1. Gd$_{3}$NiAlS$_{7}$ (P6$_{3}$): r2SCAN magnetic moment per atom 0.00 μ_B/atom
2. Ag$_{4}$S$_{2}$F$_{3}$ (C2/c): r2SCAN magnetic moment per atom 0.00 μ_B/atom
3. Ag2MnPdCl6 (R3): r2SCAN+U magnetic moment per atom 0.30 μ_B/atom
4. CoAu5, (101) film, about 11 Å thick ({331} on the underlying cubic axes), with Ni for the outermost Au: HSE12 magnetic moment per atom 0.54 μ_B/atom
5. CsGaBr$_{4}$ (Pna2$_{1}$): r2SCAN magnetic moment per atom 0.00 μ_B/atom
6. PdTe$_{4}$ (C2/m): r2SCAN+rVV10 magnetic moment per atom 0.00 μ_B/atom
7. Zr$_{3}$Mn$_{2}$Ni$_{4}$ (P$\bar{1}$): r2SCAN magnetic moment per atom 0.58 μ_B/atom
8. ZnGaAlGeN$_{4}$ (I$\bar{4}$): r2SCAN magnetic moment per atom 0.00 μ_B/atom
9. Co$_{2}$IrAl$_{4}$ (R$\bar{3}$m): r2SCAN magnetic moment per atom 0.00 μ_B/atom
10. Sc$_{3}$Pd (Cmcm): r2SCAN magnetic moment per atom 0.39 μ_B/atom
11. lithium aluminum selenide (#33): r2SCAN magnetic moment per atom 0.00 μ_B/atom
12. 1T-NbTe2 (P-3m1): r2SCAN+rVV10 magnetic moment per atom 0.00 μ_B/atom